Simulation summary

Compound	Space group	Case	Theory	Remark	Result
Hf2Co3Ni4 intermetallic	C2/m	-	r2SCAN meta-GGA	-	ΔEf -0.35 eV/atom
yttrium cobalt silicide (YCo3Si7)	R-3c	-	r2SCAN meta-GGA	-	shear modulus μ 128 GPa; elastic modulus (E) 305 GPa; negative ratio of transverse to axial strain 0.19; ρ_calc 5.27 g/cm³; hydrostatic bulk modulus 165 GPa; universal anisotropy index A^U 0.06
BaGaON	Pca2_1	-	r2SCAN meta-GGA	-	largest linear electro-optic coefficient 2.76 pm/V; max. electro-optic FOM (n³r) 28.1 pm/V; largest n³r divided by the dielectric constant along the field 1.56 pm/V
Mg3SeO6	R-3	-	r²SCAN shifted to the HSE06 gap	-	direct-transition absorption onset at α = 1 × 10⁴ cm⁻¹ 5.10 eV; computed excess of the optical onset over the energy gap 0.49 eV; direct-transition absorption onset at α = 10 × 10⁴ cm⁻¹ 5.64 eV; coefficient of direct absorption for 589 nm light 0.00 per μm; ideal solar conversion efficiency of a 0.5 micron thick PV cell without phonon-assisted absorption 0.0 %
SbTeSe3	P2_1/m	-	r²SCAN+rVV10	-	ρ_calc 5.42 g/cm³
Ca2NH	Fd-3m	electrons as charge carriers	r²SCAN+SOC	-	Seebeck coefficient (1e+18 cm⁻³ doping, 300 K) -558 uV/K; Seebeck coefficient (1e+19 cm⁻³ doping, 300 K) -361 uV/K; Seebeck coefficient (1e+20 cm⁻³ doping, 300 K) -174 uV/K; Seebeck coefficient (1e+21 cm⁻³ doping, 300 K) -61 uV/K
monoclinic Ga2O3	-	Ge-C pair (GeGa–CO)	HSE06 hybrid DFT	the host may rearrange around C_O–Ge_Ga(+7); C_O–Ge_Ga(+7) may not be converged; shallow levels aren't counted	most positive stable charge state 7 e
Ti2Cu3Ag intermetallic	P-6m2	-	optB88-vdW	-	DOS near EF (about ±0.4 eV) 0.762 states/eV per atom; ΔH_mix relative to TiCu2 (P6/mmm) and TiAg2 (P6/mmm) 31.59 meV per atom
C14H16Ag2F6N6O8S2	C2/m	-	r²SCAN+SOC	-	spin splitting ΔEVB 0.00 meV; spin-splitting coefficient αVB 0.00 eV Å; energy separation of the spin-split conduction bands 0.00 meV; conduction band spin splitting parameter αc 0.00 eV Å
Ni4Zn3 intermetallic	R-3	-	r2SCAN meta-GGA	-	EFG Vzz (Zn) -0.66 ×10²¹ V/m²; Zn quadrupolar asymmetry parameter ηQ 0.07; Zn quadrupolar coupling constant CQ (absolute value) 1.94 MHz; maximum zinc nuclear quadrupole resonance (NQR) frequency 0.580 MHz
La5ScZn6	Immm	-	r2SCAN meta-GGA	-	volume 24.9 A^3/atom
monoclinic ZrO2	P2_1/c	F-Ge pair (F_i–Ge_Zr)	HSE06 hybrid DFT	Ge_Zr–F_i(+2) can rearrange into a lower defect; Ge_Zr–F_i can rearrange into a lower defect; the host may rearrange around Ge_Zr–F_i(+2); shallow levels aren't counted	most positive stable charge state 2 e
BaZnGe	P63/mmc	-	r2SCAN meta-GGA	-	root-mean-square displacement of Ba along one axis at 0 K 0.042 Å; root-mean-square displacement of Zn along one axis at 0 K 0.048 Å; root-mean-square displacement of Ge along one axis at 0 K 0.046 Å
magnesium manganese gold oxide (MgMnAu2O6)	C2/c	-	r²SCAN+U	-	ΔEf -1.15 eV/atom
WGa4	Im-3m	-	r2SCAN meta-GGA	-	W 5d partial density of states at the Fermi level per eV per W atom 0.10; Ga 4s partial density of states at the Fermi level per eV per Ga atom 0.001; Ga 4p partial density of states at the Fermi level per eV per Ga atom 0.027
EuOBr	P4/nmm	under uniaxial strain of +0.8% in the [001] direction	HSE06+D3(BJ)	doubtful	computed band gap 2.24 eV
tantalum molybdenum nitride (TaMoN)	P4/nmm	-	HSE06+SOC	-	intrinsic a-axis conductivity normalised by the relaxation time τ at 300 K 980 ×10¹⁸ per Ω m s; intrinsic a-axis conductivity normalised by the relaxation time τ at 600 K 960 ×10¹⁸ per Ω m s; intrinsic a-axis conductivity normalised by the relaxation time τ at 900 K 940 ×10¹⁸ per Ω m s; undoped electrical conductivity over relaxation time along the c axis at 300 K 83 ×10¹⁸ per Ω m s; undoped electrical conductivity over relaxation time along the c axis at 600 K 83 ×10¹⁸ per Ω m s; undoped electrical conductivity over relaxation time along the c axis at 900 K 85 ×10¹⁸ per Ω m s
BaHf(BO3)2	R-3c	-	r2SCAN meta-GGA	-	Fröhlich coupling constant α for electrons 4.61; polaron binding energy for electrons 263 meV; Fröhlich electron-phonon coupling parameter for holes 7.69; effective LO phonon energy ħω_LO 55 meV
LaY2Ni6 intermetallic	P6/mmm	-	r²SCAN+SOC	-	magnetocrystalline anisotropy constant 0.67 MJ/m³; E_MCA 0.11 meV per magnetic atom
Ag8PbMg16CdGa6S32	P-42m	carriers: electrons	HSE06 hybrid DFT	-	minimum direct CB1–CB2 splitting near the CBM (HSE06, up to 5 eV) 1.42 eV
Ru3CuAl6 intermetallic	Amm2	(010) face, film 4.3 angstroms in thickness	HSE06 hybrid DFT	-	computed band gap 0.00 eV
manganese technetium oxide (MnTc2O6)	P-31m	-	r2SCAN meta-GGA	-	maximum on-site magnetic moment 2.40 μ_B; magnetic polarization J 0.00 T; lowest energy among non-FM spin configurations, referenced to FM -22.4 meV per magnetic atom
LaSc2Zn3	P4/mmm	-	r2SCAN meta-GGA	-	real part of the dielectric function at 633 nm 0.70; ε2 at 633 nm 19
cesium lithium mercury sulfide (CsLiHgS2)	Cmme	interstitial H (H_i)	HSE06 hybrid DFT	-	transition level ε(+/-) measured from the VBM 2.37 eV; transition level ε(+/-) measured down from the CBM 1.12 eV